Simulation summary

hexagonal RaGa(BO3)F2 in P6_3/m by DFT-r2SCAN → size of the O NMR quadrupolar coupling CQ 4.63 MHz, O NQR frequency ν_NQR (highest line) 1.39 MHz, electric field gradient Vzz at F 6.33 ×10²¹ V/m², quadrupole asymmetry parameter for fluorine 0.00
C16H24Mn2N2O10 in P-1 by r2SCAN+rVV10 shifted to the HSE06 gap → refractive index for 589 nm light polarised at an angle of 48° to the b-axis 1.58, refractive index at 589 nm in a direction 33° from the a axis 1.59, 589 nm refractive index for polarization 38° off the c-axis 1.73